Calculated properties

PBEsol + spin-orbit coupling predicts that Sc3TlB in Pm-3m has a superconducting gap of 1.0 meV, a gap spread of 34 %, a London penetration depth of 110 nm, a coherence length of 24 nm, a Sommerfeld coefficient with phonon enhancement of 24 mJ/(K² mol of formula units) and a states of both spins at Fermi level of 1.18 per eV per atom.

DFT (r2SCAN) gives orthorhombic Pd3Te2 in Cmcm a superconducting gap of 0.46 meV, a gap spread of 48 %, a London penetration depth of 54 nm, a coherence length of 150 nm, a Sommerfeld coefficient with phonon enhancement of 11 mJ/(K² mol of formula units) and a states of both spins at Fermi level of 0.52 per eV per atom.

DFT (r2SCAN) predicts that orthorhombic Hf3C2N in Immm has a superconducting gap of 0.035 meV, a London penetration depth of 39 nm, a coherence length of 4200 nm, a Sommerfeld coefficient with phonon enhancement of 3.4 mJ/(K² mol of formula units), a states of both spins at Fermi level of 0.18 per eV per atom and a plasma energy of 5.8 eV.

DFT (r2SCAN) gives MoPt in Pmma a superconducting gap of 0.050 meV, a London penetration depth of 44 nm, a coherence length of 1500 nm, a Sommerfeld coefficient with phonon enhancement of 4.4 mJ/(K² mol of formula units), a states of both spins at Fermi level of 0.67 per eV per atom and a plasma energy of 5.2 eV.

DFT (r2SCAN) predicts that orthorhombic PtSc2 in Pnma has a superconducting gap of 0.093 meV, a London penetration depth of 110 nm, a coherence length of 290 nm, a Sommerfeld coefficient with phonon enhancement of 11 mJ/(K² mol of formula units), a states of both spins at Fermi level of 1.01 per eV per atom and a plasma energy of 2.2 eV.

DFT (r2SCAN) gives Ba2Zn in I4/mmm a superconducting gap of 0.080 meV, a London penetration depth of 68 nm, a coherence length of 760 nm, a Sommerfeld coefficient with phonon enhancement of 12 mJ/(K² mol of formula units), a states of both spins at Fermi level of 1.13 per eV per atom and a plasma energy of 3.5 eV.

DFT (r2SCAN) predicts that cubic Laves phase Pt2Ca has a superconducting gap of 0.12 meV, a London penetration depth of 49 nm, a coherence length of 550 nm, a Sommerfeld coefficient with phonon enhancement of 7.7 mJ/(K² mol of formula units), a states of both spins at Fermi level of 0.72 per eV per atom and a plasma energy of 4.9 eV.

DFT (r2SCAN) predicts that CaPtSi3 in I4mm has a superconducting gap of 0.25 meV, a gap spread of 40 %, a London penetration depth of 50 nm, a coherence length of 410 nm, a Sommerfeld coefficient with phonon enhancement of 4.9 mJ/(K² mol of formula units) and a states of both spins at Fermi level of 0.27 per eV per atom.

DFT (r2SCAN) gives Sr2Mg3Zn2 in C2/m a superconducting gap of 0.076 meV, a London penetration depth of 52 nm, a coherence length of 1100 nm, a Sommerfeld coefficient with phonon enhancement of 16 mJ/(K² mol of formula units), a states of both spins at Fermi level of 0.69 per eV per atom and a plasma energy of 4.6 eV.

DFT (r2SCAN) predicts that hexagonal Zr3GaN2 in P63/mmc has a superconducting gap of 0.68 meV, a gap spread of 38 %, a London penetration depth of 83 nm, a coherence length of 63 nm, a Sommerfeld coefficient with phonon enhancement of 11 mJ/(K² mol of formula units) and a states of both spins at Fermi level of 0.48 per eV per atom.

DFT (r2SCAN) predicts that monoclinic VNb2C2 in C2/m has a superconducting gap of 0.043 meV, a London penetration depth of 60 nm, a coherence length of 1500 nm, a Sommerfeld coefficient with phonon enhancement of 6.4 mJ/(K² mol of formula units), a states of both spins at Fermi level of 0.40 per eV per atom and a plasma energy of 3.8 eV.

DFT (r2SCAN) gives LaOsGe3 in I4mm a superconducting gap of 0.034 meV, a London penetration depth of 62 nm, a coherence length of 2400 nm, a Sommerfeld coefficient with phonon enhancement of 6.4 mJ/(K² mol of formula units), a states of both spins at Fermi level of 0.39 per eV per atom and a plasma energy of 3.7 eV.

PBEsol + spin-orbit coupling predicts that cubic Hg3Zr in Pm-3m has a superconducting gap of 0.13 meV, a London penetration depth of 60 nm, a coherence length of 440 nm, a Sommerfeld coefficient with phonon enhancement of 12 mJ/(K² mol of formula units), a states of both spins at Fermi level of 0.80 per eV per atom and a plasma energy of 4.1 eV.

PBEsol + spin-orbit coupling predicts that orthorhombic Sn2LaCa in Amm2 has a superconducting gap of 0.018 meV, a London penetration depth of 94 nm, a coherence length of 2600 nm, a Sommerfeld coefficient with phonon enhancement of 9.6 mJ/(K² mol of formula units), a states of both spins at Fermi level of 0.74 per eV per atom and a plasma energy of 2.5 eV.

DFT (r2SCAN) predicts that NiAs-type TiS has a superconducting gap of 0.42 meV, a gap spread of 66 %, a London penetration depth of 73 nm, a coherence length of 88 nm, a Sommerfeld coefficient with phonon enhancement of 6.3 mJ/(K² mol of formula units) and a states of both spins at Fermi level of 0.86 per eV per atom.